Computed values

BaSrHf2N4 (R-3m) was studied in r2SCAN, where its total magnetic moment per atom equals 0.00 μ_B/atom.

CaSr₂Cs₃Br₉ (#164) was studied in r2SCAN+rVV10, where its magnitude of the Ca quadrupole coupling constant equals 0.069 MHz and its Ca NQR frequency ν_NQR (highest line) equals 0.015 MHz.

Within r2SCAN+rVV10, Pb(001) in contact with In₂O₃(110) (bixbyite structure) is found to have an interfacial separation of 2.26 Å.

Within r2SCAN, ScIr in contact with α-Ga₂O₃(0001) is found to have an interfacial energy γ of -0.89 J/m^2.